DFT results

compound	space group	system	functional	remark	result
CuAl2-type Cr2B	-	-	r2SCAN meta-GGA	-	formation energy from the elements -0.22 eV/atom
Sn2AsP	R3m	-	r2SCAN+rVV10 shifted to the HSE06 gap	-	theoretical E_onset − Eg 0.78 eV; absorption threshold for vertical transitions at α = 10 μm⁻¹ 2.02 eV; α_direct at λ = 589 nm 14 per μm; photovoltaic efficiency limit of a 0.5 μm film from direct optical transitions 13.4 %
MgAl2GeN4	I-42m	-	revTPSS	-	theoretical Eg^dir 3.325 eV
Nb3S2	I4/mmm	-	PBEsol+DMFT at 600 K with a fixed double counting	-	spectral weight on magnetic ions normalised to the total at the poorer edge of the DMFT energy gap, assigned 0 if there is no gap or a broad band sets it 0.00 %
AgC2Sb	P-1	-	r2SCAN+rVV10	-	formation energy from the elements 0.04 eV/atom
Sc5Ir6In	Immm	-	r2SCAN meta-GGA	-	Sc 3d contribution to N(EF) in states per eV per Sc atom 0.039; Ir 5d contribution to N(EF) in states per eV per Ir atom 0.12; In 5s contribution to N(EF) in states per eV per In atom 0.004; In 5p contribution to N(EF) in states per eV per In atom 0.14
kesterite-type Cu2ZnSnS4	-	on the r2SCAN structure	B3LYP	-	theoretical energy band gap 1.57 eV
Mg3MnSe2Te2	R3m	-	HSE06 hybrid DFT	not the ground state	theoretical energy band gap 1.69 eV
AgAlGeTe4	I-4	-	r2SCAN+rVV10	-	effective mass of electrons in the (001) plane 0.48 m_0; conduction-band effective mass along c 0.32 m_0
vertical WSi2N4/SnS heterostructure of monolayers	-	-	r2SCAN+rVV10	-	interlayer adhesion energy 17.8 meV Å⁻²; vertical distance between the layers 3.44 Å; interface dipole -0.224 eV
C9H16DyNaO9	P-1	-	HSE06 hybrid DFT	4f levels left out	theoretical lowest direct bandgap 6.54 eV
La5PTe4	I4/mmm	-	r2SCAN+rVV10	-	Fermi-level density of states g(EF) in the presence of SOC 0.54 per eV per atom
YIr3Si2	Imma	-	r2SCAN meta-GGA	-	electronic density of states at the Fermi level N(EF) 0.23 per eV per atom
PdO2	P6_3mc	-	HSE06 hybrid DFT	-	theoretical monolayer energy gap 3.17 eV
Mn2Ta2O7	C2/m	(110) surface, 10.5 Å film	HSE12s	not the ground state	largest local spin magnetic moment μ_spin 4.626 μB
CrMnFeSi	F-43m	-	r2SCAN meta-GGA	-	Drude plasma energy ħΩ_p 2.37 eV; root-mean-square Fermi velocity 1.57 ×10⁵ m/s; λ × ρ0 15.0 ×10⁻¹⁶ Ω m²; charge-current spin polarization Pj 100 %
ordered MgTe0.25Se0.5S0.25	P-4m2	vacancy on the Te sublattice (VTe)	r2SCAN+rVV10 with HSE06 band edges	-	(2+/+) double donor level above the valence band 1.20 eV; (2+/+) double donor level below the conduction band 1.67 eV; (+/0) donor level above the valence band 1.20 eV; (+/0) donor level below the conduction band 1.66 eV; (0/-) acceptor level above the valence band 2.45 eV; (0/-) acceptor level below the conduction band 0.42 eV
ordered Sb2Te1.5S1.5	R3m	-	AMSET without the carriers' screening of phonons (r2SCAN's bands fitted to HSE06's, with spin-orbit coupling)	-	μp at 600 K from AMSET 21 cm2/V·s; AMSET power factor S²σ at optimal hole doping at 600 K 6.7 μW/(cm K²); AMSET-predicted Seebeck coefficient α at nh = 10¹⁹ cm⁻³ and T = 600 K 260 μV/K; dimensionless figure of merit at 600 K, optimized over hole concentration, for an assumed phonon thermal conductivity 0.34; μh (AMSET, 600 K, second-best axis) 29 cm2/V·s; 1/τ_POP (holes, pure crystal, 600 K) 125.2 per ps
Zn5HgS2Te4	P3m1	-	HSE06 hybrid DFT	-	formation energy from the elements -0.59 eV/atom
Ba2YInTe5	Cmc2_1	-	r2SCAN and r2SCAN+rVV10	-	static εr 14.1
cubic BaBiO3	Fm-3m	-	r2SCAN meta-GGA	-	imaginary dielectric function ε2 (interband only) at 3 eV 1.6; imaginary dielectric function ε2 (interband only) at 5 eV 4.8
SbBO4	I4_1/amd	-	HSE06 hybrid DFT	-	net magnetization 0.00 μB per atom
Rb2ScSi4O10F	I4/m	electrons as charge carriers	HSE06 + SOC	-	largest ratio of power factor to scattering time at 300 K with a thermopower of at least 100 μV/K in magnitude 3.2 ×10¹⁰ W/(m K² s)
LiMnZrS4	Imma	-	PET-OMat-S (machine-learned potential)	doubtful: it relaxed to a cell whose proportions differ from the given one's by over 8%	formation energy from the elements -1.17 eV/atom
ordered Sr1.5Ca0.5Bi	Ibam	-	r2SCAN+rVV10	-	electron density-of-states effective mass 1.0 m_0; effective density of states in the conduction band at 300 K 2.7e+19 cm^-3; ΔE to next CB (same spin) 0.00 eV; mh* 0.64 m_0; density of states effective mass of holes 1.6 m_0; effective density of states for holes at T = 300 K 5e+19 cm^-3
Sr2Fe2OS2F2	I4/mmm	at 300 K	r2SCAN meta-GGA	-	lattice thermal conductivity (kL) 2.8 W/(m·K); isotope-pure lattice thermal conductivity (LTC) 2.8 W/(m·K); lattice thermal conductivity at a grain size of 100 nm 2.2 W/(m·K); lattice thermal diffusivity αL 1.2 mm²/s; constant-volume heat capacity 2.32 MJ/(m³ K); specific-heat-weighted anharmonic phonon linewidth in percent of frequency 4.7
RbNa2P	Pmmn	on the lattice of CsNa2P	HSE06 hybrid DFT	-	min. optical phonon freq. at Γ (imag. as negative) 45.31 cm⁻¹
Ag5SbSe5	C2/m	-	r2SCAN meta-GGA	-	ratio of absorption cross-section to particle volume for a small sphere suspended in water at wavelengths of 400 to 700 nm 13 μm²/μm³; ratio of absorption cross-section to particle volume for a small sphere suspended in water at wavelengths of 700 to 1350 nm 10 μm²/μm³
Mg2Pt3O8	C2/m	Pt antisite on the Mg site (PtMg)	r2SCAN with HSE06 band edges	-	number of unpaired electrons (q = +2) 0.00; number of unpaired electrons (q = +1) 1; number of unpaired electrons (q = 0) 0.00; number of unpaired electrons (q = -2) 0.00; number of unpaired electrons (q = -3) 1; number of unpaired electrons (q = -4) 0.00
O2ClF	Cc	-	HSE06+BSE	-	lowest direct exciton binding energy 4.094 eV; optical gap (lowest bright exciton) 1.909 eV
F-43m Li2AgSb(110) with a P2_1/c La2SiO5(010) overlayer	-	-	r2SCAN+rVV10	-	work per unit area to separate the interface into two free surfaces 1.15 J/m2; shortest interatomic distance across the interface 1.90 Å; interface dipole -1.92 eV
melt-quenched amorphous Ge–Sb–Se–S (16 at.% Ge, 21 at.% Sb, 40 at.% Se and 23 at.% S)	-	-	r2SCAN+rVV10	a learned potential made the glass; this method failed its lab check; its conductivities tend to be low	thermal conductivity at 300 K from Allen-Feldman theory 0.153 W/(m·K); thermal diffusivity a (T = 300 K) 0.117 mm²/s